| formula | symmetry | functional | mean atomic volume [Å^3/atom] |
|---|---|---|---|
| MgPbO₃ | R3̄ | r²SCAN+rVV10 | 12.1 |
| PaCsO₃ | Pm3̄m | r²SCAN+rVV10 | 17.2 |